DFT results

r2SCAN run on BaLaPd2P2 in P-3m1 finished: cell volume V = 136.5 Å³, number of atoms in the cell = 6
PBEsol run on Ta5CrC3N3 in Imm2 finished: cell volume V = 270.0 Å³, number of atoms in the cell = 24
LDA+U run on Sn6MgZnO8 in P1 finished: cell volume V = 262.1 Å³, number of formula units Z = 1, volume per atom = 16.38 Å³
r²SCAN+SOC run on Rb2ThAu2Te4 in C2/m finished: cell volume V = 657.3 Å³, number of formula units Z = 2, volume per atom = 36.52 Å³
r²SCAN+rVV10 run on C13H10I2N2O in C2/c finished: cell volume V = 1288 Å³, number of atoms in the cell = 112
r2SCAN run on FePd2PtNi4 in Pmmm finished: cell volume V = 100.5 Å³, number of formula units Z = 1, volume per atom = 12.56 Å³
r²SCAN+D3(BJ) run on ordered In0.75Ga0.25Se in R3m finished: cell volume V (hexagonal axes) = 678.2 Å³, number of atoms in the cell = 24, volume per atom = 28.26 Å³
r2SCAN run on RbK2I3 in P-3m1 finished: cell volume V (Z = 1) = 279.3 Å³